Computed values

Compound & Symmetry & Case & Functional & Remark & Result \\
\hline
MoMnRb$_2$N$_4$ & C2, No. 5 & - & r²SCAN & - & average net Bader charge per Rb atom 0.82 e; average net Bader charge per Mn atom 1.59 e; average net Bader charge per Mo atom 2.12 e; average net Bader charge per N atom -1.34 e \\
InAsO4·H2O & P-1 & - & r²SCAN & - & hole effective mass at 3° from the b axis 1.9 m_0; hole effective mass along a direction 17° from [101] 11 m_0; hole effective mass along a direction 15° from [10−1] 16 m_0 \\
WTa & Fd-3m, No. 227 & - & r²SCAN & - & shear elastic modulus 75.4 GPa; elastic modulus (E) 206 GPa; Poisson's ratio 0.37; density ρ 18.1 g/cm³; bulk modulus −V(∂P/∂V) 259 GPa; universal anisotropy index A^U 0.13 \\
argutite (germanium dioxide) & - & vacancy–Si complex (V$_{Ge}$–Si$_{Ge}$) & r²SCAN & Si_Ge–v_Ge(+2) can rearrange into a lower defect; Si_Ge–v_Ge can rearrange into a lower defect & metastable transition level ε(+2/+1) measured from the VBM -0.47 eV \\
Sr2Pd6GaGe & C2/m & - & r²SCAN & - & mean ε2 over 800–2500 nm (interband only, no Drude term) 24 \\
GeF$_2$ (germanium difluoride) & P2$_1$2$_1$2$_1$, No. 19 & (001) slab, outermost layer F, subsurface Ge, from the bulk band edges & HSE & - & surface ionization energy 7.61 eV \\
Cu2Nb8O21 & C2/m & holes & HSE06+SOC & The holes are so heavy that they may hop rather than move in bands, which the calculation assumes & absolute Seebeck coefficient S(T = 300 K) at doping level N = 1e+18 cm⁻³ 781 μV/K; absolute Seebeck coefficient S(T = 300 K) at doping level N = 1e+19 cm⁻³ 582 μV/K; absolute Seebeck coefficient S(T = 300 K) at doping level N = 1e+20 cm⁻³ 384 μV/K; absolute Seebeck coefficient S(T = 300 K) at doping level N = 1e+21 cm⁻³ 184 μV/K \\
θ-Fe4Al13 & C2/m & - & DFT-LDA & - & net spin moment 0.00 μB per atom \\
pyrite-type RuS2 & Pa-3 & F on S's site & r²SCAN with HSE06 band edges & - & transition level ε(+1/0) measured from the VBM 1.20 eV; transition level ε(+1/0) measured down from the CBM 0.54 eV \\
Pb$_5$ZrTi$_4$O$_{15}$ (PZT 20/80) & Cmm2, No. 35 & - & r²SCAN+rVV10 & - & formation energy from the elements -2.63 eV/atom \\
Ag$_3$Cr & Pm-3m, No. 221 & - & PBEsol+DMFT & - & calculated band-gap energy 0.00 eV \\
In$_6$ZnP$_5$As$_2$ & C2, No. 5 & intermediate pair & GFN1-xTB (tight binding) & - & binding energy E$_b$ of the defect pair (negative for attraction) 0.340 eV \\
Au$_3$Dy$_3$Sb$_4$ & I-43d, No. 220 & - & r²SCAN & - & Pugh's ductility index (B/G) 2.02; v$_l$ 3.69 km/s; shear sound velocity 2.02 km/s; mean acoustic wave velocity 2.25 km/s; Debye temperature 232 K; minimum lattice contribution to the thermal conductivity 0.52 W/(m·K) \\
orthorhombic perovskite RuPrO$_3$ & - & - & r²SCAN & - & formation energy from the elements -2.33 eV/atom \\
Al$_2$Au$_2$SrBa$_2$O$_5$ & P1, No. 1 & - & r²SCAN & - & density ρ 6.37 g/cm³; E$_{hull}$ (compound itself excluded from the hull) 67 meV/atom; cohesion energy 5.42 eV/atom \\
NaClF$_5$ & Cmcm, No. 63 & - & r²SCAN & - & spectral extent of optical hyperbolicity 2.37 eV; mean ε2 over 800–2500 nm (interband only, no Drude term) 0.00 \\